{"compound": "AgAuSn4Bi6", "space_group": "P1", "method": "DFT-PBEsol", "unit cell volume [Å³]": 438.5, "number of formula units Z": 1}